First-principles data

Crystal	Space group	Method	Calculated VBM–CBM gap [eV]
Ti3TaRu4	Pmmm	DFT-r2SCAN	0.00
Co1 Mg30 O32 Zn1	P4/mmm, no. 123	DFT-HSE06	4.73
Ni1 O8 P2 Sr2	P2₁/c, no. 14	DFT-HSE06	5.32
Zr5Te6	P-3m1	DFT-HSE06	0.00